Computed values

* PuIBr (No. 12): r2SCAN+rVV10 unit cell volume (Z = 4) 416.2 Å³
* ZrSiGe$_{2}$ (No. 160): PBE unit cell volume (hexagonal axes, Z = 3) 302.9 Å³, volume per atom 25.24 Å³
* Nb$_{2}$Fe$_{3}$Co$_{9}$P$_{7}$ (No. 174): r2SCAN unit cell volume 235.6 Å³, number of atoms in the cell 21
* Pt2CuAs (Fm-3m): HISS+SOC unit cell volume (16 atoms) 231.5 Å³
* AuNb<sub>6</sub>Te (Cmcm): r2SCAN unit cell volume 633.3 Å³, number of atoms in the cell 32
* Ti$_{3}$ReO$_{8}$ (No. 10): r2SCAN unit cell volume (Z = 2) 253.9 Å³
* Cs$_{2}$RbMoBr$_{6}$ (No. 225): r2SCAN+U+rVV10 unit cell volume (40 atoms) 1528 Å³
* ordered Sc$_{0.75}$In$_{0.25}$N (No. 65): LDA volume of the conventional unit cell (16 atoms) 179.2 Å³, volume per atom 11.20 Å³
* La$_{21}$Fe$_{8}$C$_{12}$Sb$_{7}$ (No. 225): r2SCAN volume of the conventional unit cell 4520 Å³, number of atoms in the cell 192, volume per atom 23.54 Å³
* Ga$_{2}$AlPAs$_{2}$ (No. 44): PBE+D4 volume of the unit cell 264.1 Å³, number of atoms in the cell 12, volume per atom 22.01 Å³
* MgPdCuGa (No. 216): PBEsol unit cell volume 228.2 Å³, number of formula units Z 4
* KF (Fm-3m): PBE unit cell volume 158.6 Å³, number of formula units Z 4, volume per atom 19.83 Å³
* Pt$_{2}$GeSi (No. 6): PBEsol volume of the conventional unit cell 248.7 Å³, number of formula units Z 4
* Co2WCrO8 (P2): SevenNet-l3i5 (machine-learned potential) conventional cell volume (12 atoms) 118.2 Å³
* Ba$_{3}$CaV$_{2}$O$_{9}$ (No. 194): PBE+U unit-cell volume (Z = 2) 438.6 Å³, volume per atom 14.62 Å³
* Au$_{5}$CoSn$_{6}$ (No. 164): r2SCAN unit cell volume (Z = 1) 259.9 Å³
* SnSi3 (Pmmn): HSEsol unit cell volume 183.4 Å³, number of formula units Z 2
* Hf$_{2}$Zr$_{2}$Mo$_{3}$Mn$_{5}$ (No. 187): r2SCAN unit cell volume 203.8 Å³, number of formula units Z 1
* TiSnTaSe$_{6}$ (No. 156): LDA unit cell volume 194.7 Å³, number of formula units Z 1
* YbHg$_{3}$ (No. 194): r2SCAN conventional cell volume 189.3 Å³, number of atoms in the cell 8
* La$_{2}$Cu$_{2}$Cd (No. 71): PBEsol conventional cell volume 225.8 Å³, number of atoms in the cell 10, volume per atom 22.58 Å³
* Zr$_{3}$HfCN$_{3}$ (No. 99): PBEsol unit cell volume 95.46 Å³, number of atoms in the cell 8, volume per atom 11.93 Å³
* Ba$_{2}$N (No. 166): r2SCAN conventional cell volume (hexagonal axes) 320.2 Å³, number of formula units Z 3
* CdPbCl6 (R-3): r2SCAN volume of the unit cell (hexagonal axes, 24 atoms) 628.3 Å³